First-principles data

At the DFT-HSE06 level, MnPdO$_{4}$ (C2/m) (remark: not the ground state) shows a total magnetization of 3.0 μB per formula unit.
At the DFT-r2SCAN level, Hf$_{3}$Ti$_{3}$BeGe$_{2}$ (P-62m) shows a total magnetization of 0.00 μB per formula unit.
According to PBEsol+U+SOC, EuPdGe$_{3}$ (I4mm) (remark: other calculations of this phase find no net moment) has a total magnetization of 6.92 μB per formula unit.
According to DFT-HSE06, KCuZnF6 (F-43m) has a total magnetization of 0.00 μB per formula unit.
At the r2SCAN+U level, BaTi4O6 (P4/mmm) shows a total magnetization of 0.00 μB per formula unit.
According to DFT-r2SCAN, EuLu$_{2}$O$_{4}$ (Pnma) (remark: the magnetic order is undecided) has a total magnetization of 0.00 μB per formula unit.
At the DFT-PBE level, monoclinic PtSe4V (P2/m) (remark: another spin order may be lower) shows a total magnetization of 1.27 μB per formula unit.
According to DFT (LDA), In2VO5 (Cmcm) (remark: other calculations of this phase find no net moment) has a total magnetization of 1.00 μB per formula unit.
According to DFT-HSE06, Zn2SnGeP4 (I-4) has a total magnetization of 0.00 μB per formula unit.
According to r2SCAN+rVV10, SrPb$_{4}$Te$_{5}$ (I4/mmm) has a total magnetization of 0.00 μB per formula unit.
According to DFT-PBEsol, MgNi2O4 (Fd-3m) has a total magnetization of 2.00 μB per formula unit.
According to r2SCAN+rVV10, CuC$_{6}$H$_{10}$O$_{4}$N$_{2}$·2H$_{2}$O (P2$_{1}$) has a total magnetization of 0.00 μB per formula unit.
At the DFT-HSE06 level, MgZn$_{3}$Se$_{4}$ (P-43m) shows a total magnetization of 0.00 μB per formula unit.
At the SCAN level, HgMnSe2 (R3m) (remark: another spin order may be lower) shows a total magnetization of 5.00 μB per formula unit.
According to DFT-r2SCAN, La$_{2}$Mn$_{2}$Si$_{2}$N (C2/m) has a total magnetization of 0.00 μB per formula unit.
According to DFT-r2SCAN, NaNb$_{8}$C$_{6}$S$_{4}$ (P2/m) has a total magnetization of 0.00 μB per formula unit.